First-principles data

We ran r2SCAN on substitutional titanium on the bismuth site in tetragonal FeBi2O6 (space group P4_2/mnm, No. 136) (1 in 8) and found that its substitution energy is -6.41 eV.
We ran r2SCAN on wurtz-stannite Ag2CdSiS4 and found that its gap slope with pressure is 40.0 meV/GPa, its calculated gap slope with log volume is -2.41 eV, its calculated least direct gap slope with log volume is -2.41 eV and its hydrostatic bulk modulus is 60.3 GPa.
When orthorhombic NbMoS2Se2 (space group Imm2, No. 44) is calculated with rVV10, the formation energy is -0.87 eV per atom.
When tetragonal Sr3Sc2O5Se (space group P4/mmm, No. 123) is calculated with r2SCAN+D3(BJ)-ATM, the volume is 16.4 Å³ per atom.
When RuIr7 (space group Fm-3m) is calculated with mBEEF, the calculated band gap is 0.00 eV.
We ran r2SCAN on tetragonal ErNiBC (space group P4/nmm, No. 129) and found that its reflectance (450 nm) is 48 %, its reflectance (550 nm) is 48 %, its reflectance (633 nm) is 50 % and its reflectance (650 nm) is 50 %.
We ran r2SCAN on monoclinic Sr3Ir2C (space group C2/c, No. 15) and found that its unscreened plasma energy of free electrons is 3.22 eV, its least unscreened plasma energy over polarisations is 1.48 eV, its lowest plasmon is 10.07 eV, its sunlight absorbed by an opaque piece is 55 %, its daylight through a 10 nm film is 47 % and its width of hyperbolic range is 0.00 eV.
We ran r2SCAN+SOC on rhombohedral ordered CdSe0.2S0.8 (space group R3m, No. 160) and found that its undoped Seebeck coefficient (600 K) is -693 μV/K and its undoped Seebeck coefficient (900 K) is -498 μV/K.